{"compound": "YPt5Si", "space_group": "P4/mmm, no. 123", "method": "r²SCAN", "compression modulus [GPa]": 203}